Simulation summary

compound	symmetry	method	remark	result
copper indium selenide CuInSe2	I-42m, no. 121	WC	-	unit cell volume 403.4 Å³; number of formula units Z 4
Sb3Te4	P6_3/m, no. 176	DFT-LDA	doubtful: it relaxed to a cell whose proportions differ from the given one's by over 8%	unit cell volume 429.7 Å³; number of atoms in the cell 14
intermetallic Nb3Fe	P4/mmm, no. 123	MACE-MPA-0 (machine-learned potential)	-	cell volume (4 atoms) 66.23 Å³; volume per atom 16.56 Å³
CO2	P42/mnm	vdW-DF3-opt1	-	unit cell volume (Z = 2) 80.38 Å³
Pb(IO3)2	Aea2, no. 41	DFT (PBE)	-	unit cell volume (Z = 4) 614.5 Å³; volume per atom 17.07 Å³
intermetallic NbRe3	Cmmm, no. 65	SevenNet-l3i5 (machine-learned potential)	-	volume of the conventional unit cell (Z = 2) 125.2 Å³
Hf3SnS5Se3	P3m1, no. 156	rev-vdW-DF2	-	volume of the conventional unit cell (Z = 1) 281.5 Å³; volume per atom 23.46 Å³
InAsS	C2/m, no. 12	HSE06+D3(BJ)	-	conventional cell volume (Z = 4) 297.1 Å³
tungsten molybdenum selenide WMoSe4	P-6m2, no. 187	GFN1-xTB (tight binding)	doubtful: it relaxed to a cell whose proportions differ from the given one's by over 8%	conventional cell volume 116.1 Å³; number of atoms in the cell 6
Th13Co8Au6Pb13	R3	r2SCAN meta-GGA	-	unit cell volume (hexagonal axes) 3043 Å³; number of formula units Z 3; volume per atom 25.36 Å³
intermetallic CoCuSn4	P4/mmm, no. 123	r2SCAN meta-GGA	-	cell volume 123.4 Å³; number of formula units Z 1
lanthanum zinc silicide LaZnSi	P6_3/mmc, no. 194	MS-PBEl	-	unit cell volume (6 atoms) 134.7 Å³